First-principles data

Crystal, Symmetry, measured, Functional, Heat capacity C_v at 50 K [J/(mol K)], Heat capacity C_v at 100 K [J/(mol K)], Heat capacity C_v at 200 K [J/(mol K)], Heat capacity C_v at 298 K [J/(mol K)], Heat capacity C_v at 600 K [J/(mol K)], Heat capacity C_v at 1000 K [J/(mol K)]
hexagonal CdTe, "P6422, No. 181", "CdTe (cubic, F-43m): heat capacity 49.2 J/(mol K) (300 K)", r²SCAN+rVV10, 28.2, 41.6, 47.6, 48.8, 49.6, 49.8
hexagonal Zr4Al3, "P6/mmm, No. 191", -, DFT (r2SCAN), 30.8, 93.8, 144.9, 160.3, 170.8, 172.9
monoclinic Ag2ZnSnTeS3, "Cm, No. 8", -, r²SCAN+rVV10, 79.2, 130.4, 173.6, 186.4, 196.0, 198.4
rhombohedral BaPt(BO3)2, "R-3, No. 148", -, DFT (r2SCAN), 30, 68, 123, 158, 212, 233
Fr2SrV4O12, P4/mmm, -, r²SCAN+U, 114, 205, 306, 359, 431, 456
orthorhombic Sb2O2(SO4), "P21212, No. 18", -, r²SCAN+rVV10, 39.6, 79.2, 127.8, 157.5, 198.9, 214.2
orthorhombic La3B2N4, "Immm, No. 71", -, DFT (r2SCAN), 30.6, 76.5, 131.4, 162.9, 201.6, 215.1
cubic TaNiGa, "F-43m, No. 216", -, DFT (r2SCAN), 14.4, 40.8, 62.7, 69.0, 73.2, 74.4
cubic Ti3TaN4, "Pm-3m, No. 221", -, DFT (r2SCAN), 20.0, 61.6, 118.4, 151.2, 184.8, 193.6
Mg6Ge2Si, Immm, -, DFT (r2SCAN), 36.0, 115.2, 184.5, 205.2, 219.6, 222.3
tetragonal Ba2Ca2BiAsO, "I4mm, No. 107", -, r²SCAN+rVV10, 70.7, 122.5, 156.1, 165.9, 172.2, 173.6
hexagonal Ti4GaC3, "P63/mmc, No. 194", -, DFT (r2SCAN), 15.2, 50.4, 111.2, 146.4, 183.2, 193.6
tetragonal NiCoRhO4, "P4122, No. 91", -, r²SCAN+U, 13.3, 47.6, 105.0, 135.1, 163.1, 170.1
tetragonal CuMn2GeS4, "I-42m, No. 121", -, DFT (r2SCAN), 57.6, 115.2, 168.0, 184.0, 195.2, 198.4
monoclinic Sr2CoRhO6, "C2/m, No. 12", -, r²SCAN+U, 36, 96, 171, 205, 236, 244
orthorhombic MnSO4, "Cmcm, No. 63", "heat capacity 24.02 cal/(mol K) (298.15 K, calorimetry)", r²SCAN+U, 18.6, 46.8, 79.2, 99.0, 129.0, 141.0